DFT results

Calculations on Au4Ag5Ca2 (Fmmm, no. 69) with DFT (r2SCAN) yield an energy above hull (E_hull) of 97 meV atom⁻¹, a cohesive energy per atom of 3.25 eV atom⁻¹, a density of states at the Fermi level of 0.30 per eV per atom, a band value of the electronic specific heat coefficient of 7.8 mJ/(mol K²), a crystal density of 9.85 g/cc and an E_form (SOC) of -0.318 eV atom⁻¹.
With PBEsol+DMFT, we obtain for Fe2BaSe4 (I4/m, no. 87) (remark: not the ground state) a Sommerfeld constant of 25.060 mJ/(mol K²).
Calculations on AlMn2B2 MAB phase (+1% [001] uniaxial strain) with PBEsol+DMFT yield a Sommerfeld constant of 21.145 mJ/(mol K²).
With r²SCAN+rVV10, we obtain for La3CoBi (I4/mcm) an energy above hull (E_hull) of 53 meV atom⁻¹, a cohesive energy per atom of 4.58 eV atom⁻¹, a density of states at the Fermi level of 0.55 per eV per atom, a band value of the electronic specific heat coefficient of 6.50 mJ/(mol K²), a crystal density of 7.64 g/cc and an E_form (SOC) of -0.516 eV atom⁻¹.
Calculations on MnTiF6·6H2O (R-3, no. 148) with r²SCAN+U+rVV10 yield a vibrational entropy at 50 K of 57 J/(mol K), a vibrational entropy at 100 K of 148 J/(mol K), a vibrational entropy at 200 K of 315 J/(mol K), a vibrational entropy at 298 K of 455 J/(mol K), a vibrational entropy at 600 K of 762 J/(mol K) and a vibrational entropy at 1000 K of 1019 J/(mol K).
Calculations on InRhPtSc (F-43m, no. 216) with PBEsol+DMFT yield a Sommerfeld constant of 7.108 mJ/(mol K²).
Calculations on Ga3CuSm (I4mm, no. 107) with DFT (r2SCAN) yield an energy above hull (E_hull) of 0.0 meV atom⁻¹, a density of states at the Fermi level of 0.25 per eV per atom, a band value of the electronic specific heat coefficient of 2.90 mJ/(mol K²) and a crystal density of 7.81 g/cc.
Calculations on Pt2MnTa (P4/mmm, no. 123) with DFT (r2SCAN) yield an energy above hull (E_hull) of 103 meV atom⁻¹, a cohesive energy per atom of 6.26 eV atom⁻¹, a density of states at the Fermi level of 0.27 per eV per atom, a band value of the electronic specific heat coefficient of 2.52 mJ/(mol K²), a crystal density of 17.26 g/cc and an E_form (SOC) of -0.618 eV atom⁻¹.
Calculations on Pt4Ru5 (I4/mmm, no. 139) with DFT (r2SCAN) yield an energy above hull (E_hull) of 14 meV atom⁻¹, a cohesive energy per atom of 6.04 eV atom⁻¹, a density of states at the Fermi level of 0.85 per eV per atom, a band value of the electronic specific heat coefficient of 18.00 mJ/(mol K²), a crystal density of 16.63 g/cc and an E_form (SOC) of -0.016 eV atom⁻¹.
With DFT (r2SCAN), we obtain for Mg3Pd2PtIn3 (P-62m) an energy above hull (E_hull) of 41 meV atom⁻¹, a cohesive energy per atom of 3.49 eV atom⁻¹, a density of states at the Fermi level of 0.31 per eV per atom, a band value of the electronic specific heat coefficient of 6.66 mJ/(mol K²), a crystal density of 8.30 g/cc and an E_form (SOC) of -0.574 eV atom⁻¹.
With DFT (r2SCAN), we obtain for Sn2Rh2Ca (P4/nmm, no. 129) an energy above hull (E_hull) of 0.0 meV atom⁻¹, a cohesive energy per atom of 4.56 eV atom⁻¹, a density of states at the Fermi level of 0.48 per eV per atom, a band value of the electronic specific heat coefficient of 5.65 mJ/(mol K²), a crystal density of 7.54 g/cc and an E_form (SOC) of -0.655 eV atom⁻¹.
With DFT (r2SCAN), we obtain for Ru2SrO6 (P6_3/mcm, no. 193) a vibrational entropy at 50 K of 13.5 J/(mol K), a vibrational entropy at 100 K of 46.8 J/(mol K), a vibrational entropy at 200 K of 116.1 J/(mol K), a vibrational entropy at 298 K of 176.4 J/(mol K), a vibrational entropy at 600 K of 311.4 J/(mol K) and a vibrational entropy at 1000 K of 420.3 J/(mol K).